First-principles data

According to PBE+D3, SnGeSi2O8 (Pmmm) has a unit cell volume (12 atoms) of 115.9 Å³ and a volume per atom of 9.657 Å³. At the DFT-r2SCAN level, tetragonal CsRbBa2P2 (P-4m2) shows a unit cell volume of 243.6 Å³ and a number of formula units Z of 1. At the MACE-MPA-0 (machine-learned potential) level, hexagonal Nb2Cu3Al (P6_3/mmc) shows a unit cell volume of 171.6 Å³ and a number of formula units Z of 2. At the r²SCAN+rVV10 level, tetragonal HgInAlS4 (I-4) shows a unit cell volume of 338.5 Å³ and a number of atoms in the cell of 14. According to GFN1-xTB (tight binding), GaP (R-3m) has a unit cell volume (hexagonal axes, Z = 6) of 282.6 Å³. According to PET-OMat-S (machine-learned potential), orthorhombic MgNiZn (Imma) has a unit cell volume of 175.3 Å³, a number of atoms in the cell of 12 and a volume per atom of 14.60 Å³. According to PET-OMAD-S+D3(BJ) (machine-learned potential), cubic perovskite calcium titanium trioxide has a unit cell volume of 55.52 Å³, a number of atoms in the cell of 5 and a volume per atom of 11.10 Å³. At the B3LYP level, monoclinic NaV2O4 (C2/c) shows a unit cell volume (28 atoms) of 339.1 Å³.